DFT results

compound; space group; functional; result
monoclinic C15H12O2; P21, No. 4; r2SCAN+rVV10; "effective electron mass at 7° to the a direction 2.4 mₑ; electron effective mass m_e* along the b direction 2.4 mₑ; electron m* at 7° relative to the a–b plane normal 4.7 mₑ"
rhombohedral UHSI; R3m, No. 160; r2SCAN+rVV10; electron effective mass in the ab plane 5.5 mₑ
monoclinic CaTiP2O8; C2/m, No. 12; r²SCAN; "electron effective mass m_e* along the b direction 1.2 mₑ; electron m* at 5° relative to the c axis 18 mₑ; m_n* at 5° to the bc-plane normal 33 mₑ"
Na3Ni2GaO6; C2/m; r2SCAN+U; "electron effective mass m_e* along the b direction 1.7 mₑ; electron m* at 13° relative to the a–b plane normal 4.1 mₑ; effective electron mass at 13° to the a direction 12 mₑ"
trigonal BeTe; P-3m1, No. 164; r2SCAN+rVV10; "electron effective mass in the ab plane 0.25 mₑ; conduction-band effective mass along c 7.7 mₑ"
ScNpO4; Cmmm; r²SCAN; conduction-band effective mass along c 10 mₑ
monoclinic FeSbSe; P21/c, No. 14; r²SCAN; "conduction-band effective mass along c 1.8 mₑ; electron effective mass m_e* along the b direction 4.3 mₑ; effective electron mass along a* 5.8 mₑ"
orthorhombic HoNaSiO4; Pnma, No. 62; r²SCAN; "conduction-band effective mass along c 0.51 mₑ; electron effective mass m_e* along the b direction 0.51 mₑ; electron m* (∥ a) 0.52 mₑ"
monoclinic HfAgKSe2S; P21/m, No. 11; r2SCAN+rVV10; "electron effective mass m_e* along the b direction 0.33 mₑ; effective electron mass at 4° to the a direction 0.74 mₑ; electron m* at 4° relative to the a–b plane normal 3.9 mₑ"
tetragonal ordered Mg0.5Cd0.5Se; I-42d, No. 122; r2SCAN+rVV10; "electron effective mass in the ab plane 0.18 mₑ; conduction-band effective mass along c 0.19 mₑ"
orthorhombic CdLi2SiO4; Pmn21, No. 31; r²SCAN; "electron m* (∥ a) 0.37 mₑ; conduction-band effective mass along c 0.46 mₑ; electron effective mass m_e* along the b direction 0.50 mₑ"
Zr(HPO3)2; P-3m1; r2SCAN+rVV10; "electron effective mass in the ab plane 0.86 mₑ; conduction-band effective mass along c 4.0 mₑ"